DFT results

formula, space group, system, functional, remark, result
Mg₃Nb₆O₁₁, P3̄m1, electrons, r²SCAN + spin-orbit coupling, "The undoped crystal's own electrons and holes change the coefficient by 10 μV/K or more up to 10¹⁹ per cm³ at 600 K and up to 10²⁰ at 900 K, and the second set's often at heavier doping and lower temperature too. Those values hang on the gap, and on giving electrons and holes the same relaxation time. r2SCAN usually makes a gap too narrow. HSE06 gives these bands a gap of 1.20 eV", maximum power factor per unit relaxation time (PF/τ) at 300 K 13 ×10¹⁰ W/(m K² s); maximum power factor per unit relaxation time (PF/τ) at 600 K 23 ×10¹⁰ W/(m K² s); maximum power factor per unit relaxation time (PF/τ) at 900 K 26 ×10¹⁰ W/(m K² s)
Ba2MgH6, P-3m1, electrons, r²SCAN + spin-orbit coupling, -, maximum power factor per unit relaxation time (PF/τ) at 300 K 19 ×10¹⁰ W/(m K² s); maximum power factor per unit relaxation time (PF/τ) at 600 K 57 ×10¹⁰ W/(m K² s); maximum power factor per unit relaxation time (PF/τ) at 900 K 92 ×10¹⁰ W/(m K² s)
BiScS₃, P2₁/m, holes, HSE06 + spin-orbit coupling, -, maximum power factor per unit relaxation time (PF/τ) at 300 K 7.9 ×10¹⁰ W/(m K² s); maximum power factor per unit relaxation time (PF/τ) at 600 K 16 ×10¹⁰ W/(m K² s); maximum power factor per unit relaxation time (PF/τ) at 900 K 22 ×10¹⁰ W/(m K² s)
tungsten trioxide (WO₃), P2₁/c, electrons, r²SCAN + spin-orbit coupling, -, maximum power factor per unit relaxation time (PF/τ) at 300 K 13 ×10¹⁰ W/(m K² s); maximum power factor per unit relaxation time (PF/τ) at 600 K 30 ×10¹⁰ W/(m K² s); maximum power factor per unit relaxation time (PF/τ) at 900 K 55 ×10¹⁰ W/(m K² s)
ordered Sr₀.₂₅Ca₀.₇₅O, Pm3̄m, electrons, r²SCAN + spin-orbit coupling, -, maximum power factor per unit relaxation time (PF/τ) at 300 K 11 ×10¹⁰ W/(m K² s); maximum power factor per unit relaxation time (PF/τ) at 600 K 32 ×10¹⁰ W/(m K² s); maximum power factor per unit relaxation time (PF/τ) at 900 K 57 ×10¹⁰ W/(m K² s)
Sr₂ScNbO₆, C2/m, electrons, HSE06 + spin-orbit coupling, -, maximum power factor per unit relaxation time (PF/τ) at 300 K 24 ×10¹⁰ W/(m K² s); maximum power factor per unit relaxation time (PF/τ) at 600 K 62 ×10¹⁰ W/(m K² s); maximum power factor per unit relaxation time (PF/τ) at 900 K 95 ×10¹⁰ W/(m K² s)
ordered CuIn₀.₅Al₀.₅Se₁.₅S₀.₅, P1, holes, HSE06 + spin-orbit coupling, -, maximum power factor per unit relaxation time (PF/τ) at 300 K 14 ×10¹⁰ W/(m K² s); maximum power factor per unit relaxation time (PF/τ) at 600 K 43 ×10¹⁰ W/(m K² s); maximum power factor per unit relaxation time (PF/τ) at 900 K 66 ×10¹⁰ W/(m K² s)
Ca₂Ge₇O₁₆, P4̄b2, electrons, HSE06 + spin-orbit coupling, -, maximum power factor per unit relaxation time (PF/τ) at 300 K 2.6 ×10¹⁰ W/(m K² s); maximum power factor per unit relaxation time (PF/τ) at 600 K 7.2 ×10¹⁰ W/(m K² s); maximum power factor per unit relaxation time (PF/τ) at 900 K 13 ×10¹⁰ W/(m K² s)
vanadyl phosphate (VO(PO₄)), P4/n, holes, HSE06 + spin-orbit coupling, "The holes are so heavy that they may hop rather than move in bands, which the calculation assumes", maximum power factor per unit relaxation time (PF/τ) at 300 K 23 ×10¹⁰ W/(m K² s); maximum power factor per unit relaxation time (PF/τ) at 600 K 28 ×10¹⁰ W/(m K² s); maximum power factor per unit relaxation time (PF/τ) at 900 K 30 ×10¹⁰ W/(m K² s)
ordered In₀.₅Al₀.₅Sb, P4̄m2, electrons, r²SCAN + spin-orbit coupling, "The undoped crystal's own electrons and holes change the coefficient by 10 μV/K or more up to 10¹⁸ per cm³ at 900 K, and the second set's often at heavier doping and lower temperature too. Those values hang on the gap, and on giving electrons and holes the same relaxation time. r2SCAN usually makes a gap too narrow. HSE06 gives these bands a gap of 1.02 eV", maximum PF/τ at 300 K with a Seebeck coefficient of at least 100 μV/K in magnitude 6.5 ×10¹⁰ W/(m K² s); maximum PF/τ at 600 K with a Seebeck coefficient of at least 100 μV/K in magnitude 34 ×10¹⁰ W/(m K² s)
potassium arsenide (K₃As), P6₃/mmc, holes, r²SCAN + spin-orbit coupling, "The undoped crystal's own electrons and holes change the coefficient by 10 μV/K or more up to 10¹⁹ per cm³ at 600 K and up to 10²⁰ at 900 K, and the second set's often at heavier doping and lower temperature too. Those values, of which some even have their sign reversed, hang on the gap, and on giving electrons and holes the same relaxation time. r2SCAN usually makes a gap too narrow. HSE06 gives these bands a gap of 0.71 eV; The holes are so heavy that they may hop rather than move in bands, which the calculation assumes", maximum power factor per unit relaxation time (PF/τ) at 300 K 24 ×10¹⁰ W/(m K² s); maximum power factor per unit relaxation time (PF/τ) at 600 K 24 ×10¹⁰ W/(m K² s); maximum power factor per unit relaxation time (PF/τ) at 900 K 23 ×10¹⁰ W/(m K² s)
CdAsP, I212121, electrons, r²SCAN + spin-orbit coupling, "The undoped crystal's own electrons and holes change the coefficient by 10 μV/K or more up to 10¹⁸ per cm³ at 900 K, and the second set's often at heavier doping and lower temperature too. Those values hang on the gap, and on giving electrons and holes the same relaxation time. r2SCAN usually makes a gap too narrow. HSE06 gives these bands a gap of 1.16 eV", maximum power factor per unit relaxation time (PF/τ) at 300 K 5.4 ×10¹⁰ W/(m K² s); maximum power factor per unit relaxation time (PF/τ) at 600 K 17 ×10¹⁰ W/(m K² s); maximum power factor per unit relaxation time (PF/τ) at 900 K 33 ×10¹⁰ W/(m K² s)
ZnTaO3F, P-1, electrons, r²SCAN + spin-orbit coupling, -, maximum power factor per unit relaxation time (PF/τ) at 300 K 9.8 ×10¹⁰ W/(m K² s); maximum power factor per unit relaxation time (PF/τ) at 600 K 19 ×10¹⁰ W/(m K² s); maximum power factor per unit relaxation time (PF/τ) at 900 K 27 ×10¹⁰ W/(m K² s)
B1 cesium iodide, -, electrons, HSE06 + spin-orbit coupling, -, maximum power factor per unit relaxation time (PF/τ) at 300 K 6.8 ×10¹⁰ W/(m K² s); maximum power factor per unit relaxation time (PF/τ) at 600 K 25 ×10¹⁰ W/(m K² s); maximum power factor per unit relaxation time (PF/τ) at 900 K 51 ×10¹⁰ W/(m K² s)
Ba₂Sc₂O₅, Pbam, holes, r²SCAN + spin-orbit coupling, "The holes are so heavy that they may hop rather than move in bands, which the calculation assumes", maximum power factor per unit relaxation time (PF/τ) at 300 K 11 ×10¹⁰ W/(m K² s); maximum power factor per unit relaxation time (PF/τ) at 600 K 18 ×10¹⁰ W/(m K² s); maximum power factor per unit relaxation time (PF/τ) at 900 K 21 ×10¹⁰ W/(m K² s)
zinc hexafluoroantimonate (ZnSb₂F₁₂), P1̄, electrons, r²SCAN + spin-orbit coupling, -, maximum power factor per unit relaxation time (PF/τ) at 300 K 3.4 ×10¹⁰ W/(m K² s); maximum power factor per unit relaxation time (PF/τ) at 600 K 9.2 ×10¹⁰ W/(m K² s); maximum power factor per unit relaxation time (PF/τ) at 900 K 16 ×10¹⁰ W/(m K² s)
SbO(AsO4), C2/c, holes, r²SCAN + spin-orbit coupling, -, maximum power factor per unit relaxation time (PF/τ) at 300 K 14 ×10¹⁰ W/(m K² s); maximum power factor per unit relaxation time (PF/τ) at 600 K 16 ×10¹⁰ W/(m K² s); maximum power factor per unit relaxation time (PF/τ) at 900 K 16 ×10¹⁰ W/(m K² s)
Ba2ScO3F, I4mm, holes, r²SCAN + spin-orbit coupling, -, maximum power factor per unit relaxation time (PF/τ) at 300 K 8.7 ×10¹⁰ W/(m K² s); maximum power factor per unit relaxation time (PF/τ) at 600 K 24 ×10¹⁰ W/(m K² s); maximum power factor per unit relaxation time (PF/τ) at 900 K 34 ×10¹⁰ W/(m K² s)
Cd₂GeAs₄, Pnma, holes, r²SCAN + spin-orbit coupling, "The undoped crystal's own electrons and holes change the coefficient by 10 μV/K or more up to 10¹⁸ per cm³ at 600 K and up to 10¹⁹ at 900 K, and the second set's often at heavier doping and lower temperature too. Those values, of which some even have their sign reversed, hang on the gap, and on giving electrons and holes the same relaxation time. r2SCAN usually makes a gap too narrow. HSE06 gives these bands a gap of 0.66 eV", maximum PF/τ at 300 K with a Seebeck coefficient of at least 100 μV/K in magnitude 3.3 ×10¹⁰ W/(m K² s); maximum PF/τ at 600 K with a Seebeck coefficient of at least 100 μV/K in magnitude 18 ×10¹⁰ W/(m K² s)
ZnSiP, C2/m, holes, r²SCAN + spin-orbit coupling, "The undoped crystal's own electrons and holes change the coefficient by 10 μV/K or more up to 10¹⁹ per cm³ at 300 K, up to 10²⁰ at 600 K and up to 10²⁰ at 900 K, and the second set's often at heavier doping and lower temperature too. Those values, of which some even have their sign reversed, hang on the overlap, and on giving electrons and holes the same relaxation time. r2SCAN can close a real gap. HSE06 gives these bands a gap of 0.37 eV", maximum power factor per unit relaxation time (PF/τ) at 300 K 4.2 ×10¹⁰ W/(m K² s); maximum power factor per unit relaxation time (PF/τ) at 600 K 14 ×10¹⁰ W/(m K² s); maximum power factor per unit relaxation time (PF/τ) at 900 K 28 ×10¹⁰ W/(m K² s)
ScNbSi₂O₈, I4̄m2, holes, r²SCAN + spin-orbit coupling, -, maximum power factor per unit relaxation time (PF/τ) at 300 K 8.7 ×10¹⁰ W/(m K² s); maximum power factor per unit relaxation time (PF/τ) at 600 K 27 ×10¹⁰ W/(m K² s); maximum power factor per unit relaxation time (PF/τ) at 900 K 45 ×10¹⁰ W/(m K² s)
calcium tetrafluoroborate (Ca(BF₄)₂), C2/m, electrons, r²SCAN + spin-orbit coupling, -, maximum power factor per unit relaxation time (PF/τ) at 300 K 3.5 ×10¹⁰ W/(m K² s); maximum power factor per unit relaxation time (PF/τ) at 600 K 9.3 ×10¹⁰ W/(m K² s); maximum power factor per unit relaxation time (PF/τ) at 900 K 15 ×10¹⁰ W/(m K² s)
BeCdGe₂As₄, I4̄, holes, HSE06 + spin-orbit coupling, -, maximum power factor per unit relaxation time (PF/τ) at 300 K 8.2 ×10¹⁰ W/(m K² s); maximum power factor per unit relaxation time (PF/τ) at 600 K 31 ×10¹⁰ W/(m K² s); maximum power factor per unit relaxation time (PF/τ) at 900 K 61 ×10¹⁰ W/(m K² s)
SrAg₂GeSeS₃, P1, holes, HSE06 + spin-orbit coupling, -, maximum power factor per unit relaxation time (PF/τ) at 300 K 2.9 ×10¹⁰ W/(m K² s); maximum power factor per unit relaxation time (PF/τ) at 600 K 8.0 ×10¹⁰ W/(m K² s); maximum power factor per unit relaxation time (PF/τ) at 900 K 14 ×10¹⁰ W/(m K² s)
cubic perovskite cesium strontium fluoride, -, holes, HSE06 + spin-orbit coupling, -, maximum power factor per unit relaxation time (PF/τ) at 300 K 65 ×10¹⁰ W/(m K² s); maximum power factor per unit relaxation time (PF/τ) at 600 K 68 ×10¹⁰ W/(m K² s); maximum power factor per unit relaxation time (PF/τ) at 900 K 60 ×10¹⁰ W/(m K² s)
barium thiosilicate (Ba₂SiS₄), Pnma, electrons, HSE06 + spin-orbit coupling, -, maximum power factor per unit relaxation time (PF/τ) at 300 K 10 ×10¹⁰ W/(m K² s); maximum power factor per unit relaxation time (PF/τ) at 600 K 19 ×10¹⁰ W/(m K² s)
Y2CuInS4, Cmcm, holes, r²SCAN + spin-orbit coupling, "The undoped crystal's own electrons and holes change the coefficient by 10 μV/K or more up to 10¹⁸ per cm³ at 900 K, and the second set's often at heavier doping and lower temperature too. Those values hang on the gap, and on giving electrons and holes the same relaxation time. r2SCAN usually makes a gap too narrow. HSE06 gives these bands a gap of 1.35 eV", maximum power factor per unit relaxation time (PF/τ) at 300 K 4.2 ×10¹⁰ W/(m K² s); maximum power factor per unit relaxation time (PF/τ) at 600 K 11 ×10¹⁰ W/(m K² s); maximum power factor per unit relaxation time (PF/τ) at 900 K 20 ×10¹⁰ W/(m K² s)
La₂OTe₂, Ibam, electrons, r²SCAN + spin-orbit coupling, "The undoped crystal's own electrons and holes change the coefficient by 10 μV/K or more up to 10¹⁸ per cm³ at 600 K and up to 10¹⁹ at 900 K, and the second set's often at heavier doping and lower temperature too. Those values hang on the gap, and on giving electrons and holes the same relaxation time. r2SCAN usually makes a gap too narrow. HSE06 gives these bands a gap of 0.59 eV", maximum power factor per unit relaxation time (PF/τ) at 300 K 2.8 ×10¹⁰ W/(m K² s); maximum power factor per unit relaxation time (PF/τ) at 600 K 7.7 ×10¹⁰ W/(m K² s); maximum power factor per unit relaxation time (PF/τ) at 900 K 14 ×10¹⁰ W/(m K² s)
Zn4SeS3, R3m, holes, r²SCAN + spin-orbit coupling, -, maximum PF/τ at 300 K with a Seebeck coefficient of at least 100 μV/K in magnitude 3.4 ×10¹⁰ W/(m K² s); maximum PF/τ at 600 K with a Seebeck coefficient of at least 100 μV/K in magnitude 9.9 ×10¹⁰ W/(m K² s)
Cs₂LiAl₃F₁₂, R3̄m, holes, r²SCAN + spin-orbit coupling, "The holes are so heavy that they may hop rather than move in bands, which the calculation assumes", maximum power factor per unit relaxation time (PF/τ) at 300 K 10 ×10¹⁰ W/(m K² s); maximum power factor per unit relaxation time (PF/τ) at 600 K 10 ×10¹⁰ W/(m K² s); maximum power factor per unit relaxation time (PF/τ) at 900 K 9.9 ×10¹⁰ W/(m K² s)
Y₃In₃ZrSe₈, R3̄m, electrons, HSE06 + spin-orbit coupling, -, maximum power factor per unit relaxation time (PF/τ) at 300 K 6.6 ×10¹⁰ W/(m K² s); maximum power factor per unit relaxation time (PF/τ) at 600 K 13 ×10¹⁰ W/(m K² s); maximum power factor per unit relaxation time (PF/τ) at 900 K 25 ×10¹⁰ W/(m K² s)
ZnIn₂SnP₄, I4̄2m, holes, HSE06 + spin-orbit coupling, -, maximum power factor per unit relaxation time (PF/τ) at 300 K 13 ×10¹⁰ W/(m K² s); maximum power factor per unit relaxation time (PF/τ) at 600 K 41 ×10¹⁰ W/(m K² s); maximum power factor per unit relaxation time (PF/τ) at 900 K 74 ×10¹⁰ W/(m K² s)